DFT results

orthorhombic ErPdSn [Pnma, no. 62]
functional: r²SCAN
volume-normalized absorption cross section of a small nanosphere in water (400–700 nm): 19 μm²/μm³
volume-normalized absorption cross section of a small nanosphere in water (700–1350 nm): 7.4 μm²/μm³

tetragonal B2NbRh5Sc2 [P4/mbm, no. 127]
functional: r²SCAN
average Bader charge of Sc: 1.67 e
average Bader charge of Nb: 1.30 e
average Bader charge of Rh: -0.85 e
average Bader charge of B: -0.20 e

rhombohedral Cu2Pt3 [R-3m, no. 166]
functional: HISS
computed bandgap: 0.00 eV

tetragonal O2S2Sr2Zr [I4/mmm, no. 139]
functional: LDA
remark: without LO-TO splitting
ω_max(Γ): 499 1/cm

CuGa2GeO6 [P1]
functional: r²SCAN
magnetic moment: 0.10 μB per atom

Tl2ZrI4Cl2 [C2/m]
functional: r2SCAN+rVV10
average Bader charge of Tl: 0.70 e
average Bader charge of Zr: 2.19 e
average Bader charge of I: -0.56 e
average Bader charge of Cl: -0.69 e

rhombohedral Ba3MgO6Rh [R-3c, no. 167]
functional: r²SCAN
average Bader charge of Ba: 1.54 e
average Bader charge of Mg: 1.74 e
average Bader charge of Rh: 1.49 e
average Bader charge of O: -1.31 e

interface between amorphous Dy0.6In0.4O1.5 and 4H-SiC
functional: dielectric-dependent PBE0
remark: a learned potential made the glass; 4f levels left out
computed band-gap energy of the gate insulator: 4.069 eV

baryte (barium sulphate), T = 300 K
functional: r²SCAN
C_V: 1.93 MJ/(m³ K)

cubic niobium(II) oxide (NbO) [Pm-3m, no. 221]
functional: PBEsol
wavenumber of the lowest-lying optical phonon at the Brillouin zone centre (negative if imaginary): 165.5 1/cm

tetragonal CrGaMoO6 [P42nm, no. 102]
functional: r2SCAN+U and HSE06
elastic stiffness C11: 287 GPa
elastic stiffness C12: 203 GPa
elastic stiffness C13: 148 GPa
elastic stiffness C33: 453 GPa
elastic stiffness C44: 111 GPa
elastic stiffness C66: 211 GPa

YPSe3S [P-1], Br on Se's site, site 2i at 0.43 0.26 0.38, in the growth that favours it most
functional: r2SCAN+rVV10 with HSE06 band edges
defect formation energy with E_F halfway between the VBM and CBM: 1.07 eV

SrCaMgAsSb [Cmc21], (100) surface, 6.7 Å film
functional: BLYP
conduction band minimum below the vacuum level: 2.68 eV

Co5Ni [Cmmm], +0.8% uniaxial strain along [100]
functional: r²SCAN
maximum first-shell bond length around cobalt: 2.492 angstrom
avg. transverse strain ε_T: -0.323 %

orthorhombic ClH3Rb4 [Cmmm, no. 65]
functional: r2SCAN+rVV10
distance between the nearest rubidium and hydrogen atoms: 2.96 angstrom
distance between the nearest rubidium and chlorine atoms: 3.18 angstrom

monoclinic AsLaO3 [P21/m, no. 11]
functional: r²SCAN
average Bader volume of La: 18.1 Å^3
average Bader volume of As: 12.7 Å^3
average Bader volume of O: 13.4 Å^3

orthorhombic Ti3W [Cmcm, no. 63]
functional: r²SCAN
wavelength at the reflectance minimum: 500 nm
minimum reflectance of the dip: 45 %

glassy Hf31.4La2.4O66.3
functional: r2SCAN+rVV10
remark: a learned potential made the glass
average Born dynamical charge of hafnium: 4.97 e
average Born dynamical charge of lanthanum: 4.37 e
average Born dynamical charge of oxygen: -2.51 e

monoclinic ordered Sr0.25Ca0.75HfO3 [Pm, no. 6]
functional: r2SCAN with the gap of HSE06, with independent particles
extinction coefficient κ of the film at a wavelength of 365 nm: 0.00
n (film, λ = 365 nm): 2.04

rhombohedral DySe2Tl [R-3m, no. 166]
functional: r2SCAN+rVV10
phonon cutoff frequency: 200 1/cm
maximum longitudinal phonon frequency at the Gamma point: 200 1/cm
centroid of the phonon DOS: 102 1/cm
Debye temperature Θ_D based on the mean phonon frequency ⟨ω⟩: 196 K
widest phononic band gap: 6 1/cm
ZPE: 19.0 meV per atom

scandium sesquiselenide (Sc2Se3), two-dimensional structure
functional: r2SCAN+D3(BJ)
ΔH_f: -1.87 eV per atom

orthorhombic Ga3Sr4Zn [Imm2, no. 44]
functional: r²SCAN
interband part of Im ε(ω) at a photon energy of 0.5 eV: 43
interband part of Im ε(ω) at a photon energy of 0.75 eV: 27
interband part of Im ε(ω) at a photon energy of 1 eV: 20
interband part of Im ε(ω) at a photon energy of 1.25 eV: 16
interband part of Im ε(ω) at a photon energy of 1.5 eV: 15
interband part of Im ε(ω) at a photon energy of 2 eV: 14

Y5In2Si [Pbam]
functional: r²SCAN
bulk modulus B: 50 GPa

monoclinic C12H21NO2 [Cc, no. 9]
functional: r2SCAN+rVV10
average Bader charge of C: 0.17 e
average Bader charge of H: 0.08 e
average Bader charge of O: -1.19 e
average Bader charge of N: -1.32 e